At the r2SCAN level, SrCaGa<sub>2</sub>N<sub>2</sub> in P4mm, tetragonal (at 300 K) shows a median MFP of heat-carrying phonons of 7.0 nm, a median group velocity v<sub>g</sub> of the heat carriers of 2.4 km/s and a median lifetime of the phonons responsible for heat conduction of 3.4 ps.
According to r2SCAN+U, Ba2Ni3F10 in C2/m (at 300 K) has a median MFP of heat-carrying phonons of 12 nm, a median group velocity v<sub>g</sub> of the heat carriers of 2.3 km/s and a median lifetime of the phonons responsible for heat conduction of 5.0 ps.
At the r2SCAN+U level, TiV3O8 in P1 (at 300 K) shows a median MFP of heat-carrying phonons of 36 nm, a median group velocity v<sub>g</sub> of the heat carriers of 3.7 km/s and a median lifetime of the phonons responsible for heat conduction of 7.5 ps.
According to r2SCAN+rVV10, PrOI in P4/nmm (at 300 K) has a median MFP of heat-carrying phonons of 27 nm, a median group velocity v<sub>g</sub> of the heat carriers of 2.1 km/s and a median lifetime of the phonons responsible for heat conduction of 14 ps.